{"formula": "BaCaZr2O6", "sg": "P4/mmm", "xc": "DFT (r2SCAN)", "unit cell volume [Å³]": 143.7, "number of atoms in the cell": 10}